Computed values

[r2SCAN] tetragonal Ba2LaZn2TaO8 in #123: gap slope with pressure = -30.2 meV/GPa, computed gap slope with log volume = 4.40 eV, computed least direct gap slope with log volume = 0.43 eV, hydrostatic bulk modulus = 146 GPa
[r2SCAN] orthorhombic KSrVO4 in #62: gap slope with pressure = 10.6 meV/GPa, computed gap slope with log volume = -0.63 eV, computed least direct gap slope with log volume = -0.49 eV, hydrostatic bulk modulus = 59.6 GPa
[r2SCAN] monoclinic Ca2MnN3 in #15: gap slope with pressure = 2.9 meV/GPa, computed gap slope with log volume = -0.28 eV, computed least direct gap slope with log volume = -0.28 eV, log moment slope with log volume = 0.27, hydrostatic bulk modulus = 98.0 GPa
[r2SCAN] monoclinic YAgSn2S4 in #10: gap slope with pressure = -32.8 meV/GPa, computed gap slope with log volume = 2.15 eV, hydrostatic bulk modulus = 65.7 GPa
[r2SCAN+rVV10] monoclinic Tl2ZrS3 in #11: gap slope with pressure = -110 meV/GPa, computed gap slope with log volume = 4.06 eV, computed least direct gap slope with log volume = 4.18 eV, hydrostatic bulk modulus = 37.0 GPa
[r2SCAN] phase II CsNO3: gap slope with pressure = 16.7 meV/GPa, computed gap slope with log volume = -0.35 eV, computed least direct gap slope with log volume = -0.39 eV, hydrostatic bulk modulus = 20.7 GPa; vs measured: bulk modulus = 19.2 GPa
[r2SCAN+rVV10] monoclinic RhSbSe4 in #12: gap slope with pressure = -145 meV/GPa, computed gap slope with log volume = 4.54 eV, computed least direct gap slope with log volume = 2.93 eV, hydrostatic bulk modulus = 31.2 GPa
[r2SCAN+U] rhombohedral SrNiF6 in #166: gap slope with pressure = -8.0 meV/GPa, computed gap slope with log volume = 0.53 eV, computed least direct gap slope with log volume = 0.53 eV, hydrostatic bulk modulus = 65.7 GPa
[r2SCAN+rVV10] orthorhombic Rb2MnCrS4 in #70: gap slope with pressure = -67.7 meV/GPa, computed gap slope with log volume = 1.35 eV, computed least direct gap slope with log volume = 1.28 eV, log moment slope with log volume = 0.22, hydrostatic bulk modulus = 20.0 GPa
[r2SCAN] orthorhombic K2OsNCl5 in #62: gap slope with pressure = -72.3 meV/GPa, computed gap slope with log volume = 1.07 eV, computed least direct gap slope with log volume = 1.07 eV, hydrostatic bulk modulus = 14.8 GPa
[r2SCAN+rVV10] monoclinic C20H12CuN2O4 in #15: gap slope with pressure = -48.2 meV/GPa, computed gap slope with log volume = 0.97 eV, hydrostatic bulk modulus = 20.1 GPa
[r2SCAN+rVV10] rhombohedral Sr4N2IBr in #166: gap slope with pressure = -36.3 meV/GPa, computed gap slope with log volume = 1.83 eV, computed least direct gap slope with log volume = 1.83 eV, hydrostatic bulk modulus = 50.4 GPa